r2SCAN+SOC gives electron transport in K1 O2 Sc1 [R-3m] a Seebeck coefficient at 900 K (doping 1e+18 per cm³) of -717 μV/K, a Seebeck coefficient at 900 K (doping 1e+19 per cm³) of -519 μV/K, a Seebeck coefficient at 900 K (doping 1e+20 per cm³) of -323 μV/K and a Seebeck coefficient at 900 K (doping 1e+21 per cm³) of -143 μV/K. DFT (r2SCAN) predicts that FeAsSe [P21/c] has an electron effective mass of 2.43 m_e. DFT-PBEsol predicts that Cu1 Sb1 Te1 [Pmn2_1] has a resistivity at 300 K of 31.0 μΩ cm. DFT (r2SCAN) gives Cu4 Mg2 O21 V6 [P1] an effective density of valence states at 300 K of 4.3e+20 per cm³, a distance to the next valence band of its spin of 0.01 eV and a distance to the valence top of the other spin of 0.06 eV. r2SCAN+D4 gives Ga2 S1 Se1 [Pnma] an exfoliation energy of 14.5 meV/Å². DFT (r2SCAN) gives Ni6 Ta1 Zn1 [P-6m2] an elastic constant (C11) of 341 GPa, an elastic constant (C12) of 170 GPa, an elastic constant (C13) of 140 GPa, an elastic constant (C33) of 388 GPa and an elastic constant (C44) of 61.9 GPa. DFT (r2SCAN) gives Ag8 Ca1 Pd4 [I4/mmm] a permittivity at 633 nm (ε1) of -6.2 and a permittivity at 633 nm (ε2) of 11. AM05+SOC predicts that Hf1 Li3 Se6 Zr2 [P-31m] (remark: doubtful: it includes the strain energy of another functional's geometry) has an energy of mixing from LiZrSe2 and LiHfSe2 in the P-3m1 structure of -1.300 meV/atom.